Task: estimate the r²SCAN result for C15 ScCo2.
Answer: total spin moment 2.10 μB/formula unit

Q: What does PBEsol give for L12 CrNi3?
A: The total spin moment is 2.15 μB/formula unit.

Q: What does PBE give for NpRh2Ge2 (space group I4/mmm)?
A: The total spin moment is 4.3 μB/formula unit.

Task: estimate the mBEEF result for MoHgInF6 (space group P312, No. 149) (remark: another spin order may be lower).
Answer: total spin moment 1.00 μB/formula unit